First-principles data

We ran r²SCAN+rVV10 on C32H22Cd2N6O14 [P-1] and found that its unit cell volume is 804.8 Å³ and its number of atoms in the cell is 76.
We ran r2SCAN on TiFe2Si [Fm-3m, no. 225] and found that its cell volume V (16 atoms) is 181.6 Å³.
When Na5Ca2Al(PO4)4 [Cc] is calculated with r2SCAN, the cell volume V is 1401 Å³ and the number of formula units Z is 4.
When rock-salt rubidium bromide is calculated with r2SCAN, the volume of the unit cell (Z = 4) is 332.2 Å³.
We ran r2SCAN on Hf3Zr3ReBi2 [P-62m, no. 189] and found that its unit cell volume (Z = 1) is 202.3 Å³.
We ran r2SCAN on Ga2NP [Pmc2_1, no. 26] and found that its volume of the unit cell is 123.1 Å³, its number of atoms in the cell is 8 and its volume per atom is 15.39 Å³.
When Bi10Ge4O23 [P1, no. 1] is calculated with r2SCAN, the conventional cell volume (74 atoms) is 1134 Å³ and the volume per atom is 15.32 Å³.
We ran PET-OMAD-S (machine-learned potential) on Au2SnBi [P-6m2, no. 187] and found that its cell volume V (4 atoms) is 95.44 Å³ and its volume per atom is 23.86 Å³.